r²SCAN+rVV10 gives the Mo3Ga(110)/cubic HfO2(110) interface, coincidence cell 2 a shortest distance across the interface of 2.13 Å and an interface dipole (ID) of 1.17 eV.
r²SCAN+rVV10 gives the ZrB2(10-11)/ZnO2H2(001) interface a shortest distance across the interface of 1.46 Å and an interface dipole (ID) of 0.00 eV.
r²SCAN+rVV10 gives the In(001)/AgIn5Se8(001) interface a shortest distance across the interface of 2.78 Å and an interface dipole (ID) of -0.661 eV.
r²SCAN+rVV10 gives Fd-3m C(110) on Pnnm InS(100), fit 3 a shortest distance across the interface of 1.93 Å.
r²SCAN+rVV10 gives the YIr2(100)/BiGaO3(001) interface a shortest distance across the interface of 2.14 Å and an interface dipole (ID) of -1.41 eV.
r²SCAN+rVV10 gives the Re(10-11)/Sr2Sn(100) interface a shortest distance across the interface of 2.75 Å and an interface dipole (ID) of 3.49 eV.
r²SCAN+rVV10 predicts that the Cu3Au(110)/CaNb2O4(010) interface has a shortest distance across the interface of 2.87 Å and an interface dipole (ID) of 2.24 eV.
r²SCAN+rVV10 predicts that Pnma Ni2Ge(101) on Fm-3m PbSe(111) has a shortest distance across the interface of 2.29 Å and an interface dipole (ID) of 1.00 eV.
r²SCAN+rVV10 predicts that the hexagonal NbN(10-12)/Cu3TaTe4(100) interface has a shortest distance across the interface of 2.74 Å and an interface dipole (ID) of -0.264 eV.
r²SCAN+rVV10 gives the PaAs(100)/hexagonal CuAlO2(10-10) interface a shortest distance across the interface of 2.22 Å and an interface dipole (ID) of -0.496 eV.
r²SCAN+rVV10 gives Fd-3m C(110) on R3m CsGeI3(11-20) a shortest distance across the interface of 2.04 Å.
r²SCAN+rVV10 predicts that the RuB2(110)/NdS2(100) interface has a shortest distance across the interface of 1.91 Å and an interface dipole (ID) of 0.75 eV.
r²SCAN+rVV10 predicts that the MgPd(100)/ThS2(001) interface, coincidence cell 4 has a shortest distance across the interface of 2.37 Å and an interface dipole (ID) of 0.509 eV.
r²SCAN+rVV10 gives the Ni3B(001)/hexagonal GaN(10-10) interface a shortest distance across the interface of 1.44 Å and an interface dipole (ID) of 1.11 eV.
r²SCAN+rVV10 predicts that P63/mmc V2AlC(0001) on R3m MoS2(0001) has a shortest distance across the interface of 2.28 Å and an interface dipole (ID) of 0.10 eV.
r²SCAN+rVV10 gives P4/nmm BiOI(001) on Fd-3m ZnRh2O4(100) a shortest distance across the interface of 2.64 Å.
r²SCAN+rVV10 gives the NbIr(101)/AlAsO4(01-12) interface a shortest distance across the interface of 2.01 Å and an interface dipole (ID) of -1.35 eV.
r²SCAN+rVV10 gives the AlInAs2(112) [zincblende (110)]/SiO2(100) (P4_12_12) interface a shortest distance across the interface of 1.73 Å.
r²SCAN+rVV10 predicts that the TiN(100)/PbSe(100) interface has a shortest distance across the interface of 2.87 Å.
r²SCAN+rVV10 gives the Pd(111)/PbO(100) interface a shortest distance across the interface of 2.68 Å and an interface dipole (ID) of 1.71 eV.
r²SCAN+rVV10 gives the Re(10-10)/DyCl3(010) interface a shortest distance across the interface of 2.64 Å and an interface dipole (ID) of 0.811 eV.
r²SCAN+rVV10 predicts that the TiGa3(112)/MgH2(100) interface has a shortest distance across the interface of 1.76 Å and an interface dipole (ID) of 0.50 eV.
r²SCAN+rVV10 gives Fm-3m Cu(110) on R-3m KYS2(10-14), fit 2 a shortest distance across the interface of 2.29 Å and an interface dipole (ID) of 1.63 eV.
r²SCAN+rVV10 predicts that the TbHg(111)/AlN(10-10) interface, coincidence cell 2 has a shortest distance across the interface of 2.32 Å and an interface dipole (ID) of 0.276 eV.